Computed values

## TiTa2O6 (C2/m)
DFT-r2SCAN results
remark: the magnetic order is undecided
magnetic moment per formula unit: 1.0 μB

## cesium bismuth copper iodide Cs2BiCuI6 (No. 160)
DFT-r2SCAN results
magnetic moment: 0.00 μB per formula unit

## radium vanadium oxide RaVO3 (No. 194)
r2SCAN+U results
total magnetic moment: 0.00 μB/formula unit

## orthorhombic perovskite zinc metagermanate
r2SCAN+rVV10 results
magnetic moment: 0.00 μB per formula unit

## cubic PbVO3
DFT-PBEsol results
remark: doubtful: the k-mesh, or the interpolation on it, may be too coarse
magnetic moment: 0.36 μB per formula unit

## Fe-Al compound Fe2Al (No. 140)
SOGGA results
remark: another spin order may be lower
total magnetic moment: 4.17 μB per formula unit

## fergusonite lanthanum niobate (No. 15)
r2SCANh results
magnetic moment per formula unit: 0.00 μB

## manganese lead germanide Mn3PbGe2 (No. 191)
DFT-PBEsol results
remark: another spin order may be lower
total magnetic moment: 5.71 μB per formula unit